DFT results

monoclinic Zr<sub>2</sub>Cd<sub>3</sub>CaNa<sub>4</sub>O<sub>10</sub> (C2/m) by G0W0 with the Bethe-Salpeter equation (from r²SCAN) => energy of the lowest-lying direct excitonic state at the G₀W₀+BSE level 3.93 eV